Simulation summary

C13H9Cl2N5O2S (P-1) was studied in r2SCAN+rVV10, where its calculated least direct gap equals 3.77 eV.
Within DFT-HSE06, Fr5ReO6 (C2/m) is found to have a calculated least direct gap of 3.13 eV, a calculated band gap with spin-orbit coupling of 3.09 eV and a calculated least direct gap with spin-orbit coupling of 3.12 eV.
Within DFT-HSE06, PrGeBO5 (P31) (remark: 4f levels left out) is found to have a calculated least direct gap of 6.04 eV.
Sr3PbF8 (I4/mmm) was studied in DFT-HSE06, where its calculated least direct gap equals 7.11 eV, its calculated band gap with spin-orbit coupling equals 6.18 eV and its calculated least direct gap with spin-orbit coupling equals 6.36 eV.
Within DFT-HSE06, RhInF6 (R-3) is found to have a calculated least direct gap of 4.00 eV and a calculated band gap with spin-orbit coupling of 3.95 eV.
CaGeO3 (R-3) was studied in DFT-HSE06, where its calculated least direct gap equals 6.11 eV and its calculated band gap with spin-orbit coupling equals 5.74 eV.
AlBeF5 (C2/c) was studied in DFT-r2SCAN, where its calculated least direct gap equals 9.27 eV.
InMnTeO6 (Pc) was studied in DFT-HSE06, where its calculated least direct gap equals 2.73 eV and its calculated band gap with spin-orbit coupling equals 2.28 eV.
Within r2SCAN+rVV10, Pu2CsBr6 (C2/m) is found to have a calculated least direct gap of 0.24 eV.
Li2SiSe3 (Cmc21) was studied in DFT-HSE06, where its calculated least direct gap equals 3.46 eV and its calculated band gap with spin-orbit coupling equals 3.27 eV.
Within DFT-HSE06, Cs3YF6 (I4/mmm) is found to have a calculated least direct gap of 7.32 eV and a calculated band gap with spin-orbit coupling of 7.28 eV.
In the lab, ScYO3 (phase not stated) shows a band gap of 5.8 eV (film, co-sputtered on Ge). ScYO3 (P63/mmc) was studied in DFT-HSE06, where its calculated least direct gap equals 4.91 eV and its calculated band gap with spin-orbit coupling equals 4.91 eV.